DFT results

* tetragonal CePdGa6 (P4/mmm, #123): PBEsol+U+SOC total spin moment per formula unit 0.25 μB
* tetragonal BiMnO2S (P4mm, #99): GGA-PBE (remark: another spin order may be lower) magnetic moment 4.0 μB/formula unit
* NbCo3Ge2 (P4/mmm): PBEsol+SOC (remark: another spin order may be lower) total magnetic moment 1.12 μB/formula unit
* cubic AlTi2O4 (Fd-3m, #227): r²SCAN+U magnetic moment 0.00 μB per formula unit
* D03 Fe3Ga: r2SCAN meta-GGA net moment 7.67 μB/formula unit
* monoclinic AgH4BO4 (C2, #5): r²SCAN+rVV10 total spin moment per formula unit 0.00 μB
* orthorhombic Tb2PdAl3 (Pmna, #53): GGA-PBE (remark: 4f moments left out) magnetic moment per formula unit 0.00 μB
* tetragonal LaNiRhAs2 (P4/nmm, #129): r2SCAN meta-GGA total spin moment 0.00 μB per formula unit
* orthorhombic Ca3SnF2 (Cmcm, #63): r2SCAN meta-GGA net moment per formula unit 0.00 μB
* cubic Zr3Nb13 (Pm-3m, #221): r2SCAN meta-GGA net moment per formula unit 0.00 μB
* rhombohedral Y4As2Te3 (R-3m, #166): r²SCAN+rVV10 total spin moment 0.00 μB/formula unit
* rhombohedral TiGa3O6 (R3, #146): PW91 (remark: another spin order may be lower) total spin moment 0.91 μB/formula unit
* tetragonal Co2Sc2O7 (I41/a, #88): r²SCAN+U total spin moment 0.00 μB per formula unit
* trigonal Mn2SbBr (P3m1, #156): optB88-vdW net magnetic moment 0.02 μB/formula unit
* tetragonal LiPb2GdS4 (I4/mmm, #139): r2SCAN meta-GGA net magnetic moment 0.00 μB/formula unit
* monoclinic SbAsO3 (Cc, #9): r²SCAN+rVV10 magnetic moment 0.00 μB/formula unit
* MnFeO4 (I41md): r²SCAN+U total spin moment per formula unit 1.00 μB
* Mn2Ni5Al (P4/mmm): r2SCAN meta-GGA total spin moment per formula unit 10.34 μB
* orthorhombic BaF3 (Pmmn, #59): r2SCAN meta-GGA magnetic moment per formula unit 0.00 μB
* CdSb4Se4 (P-3m1): r²SCAN+D4 magnetic moment 0.00 μB per formula unit
* rhombohedral K3Ag3N2 (R-3m, #166): r2SCAN meta-GGA total magnetic moment 0.00 μB/formula unit
* tetragonal Sc4SbTe3 (I4/mmm, #139): r²SCAN+rVV10 total magnetic moment per formula unit 0.00 μB
* CuFeS2 (P41212): r2SCAN meta-GGA total spin moment 0.00 μB per formula unit
* orthorhombic Fe2GaB2 (Cmmm, #65): GGA-PBE total magnetic moment per formula unit 2.74 μB